Calculated properties

Calculations on CuNi2 (P2/m, no. 10) with PBEsol+DMFT yield a maximum long-time d-shell magnetic moment in the paramagnetic phase of 0.308 μ_B, a max. instantaneous d moment of 1.018 μ_B and a m*/m_band of 2.175.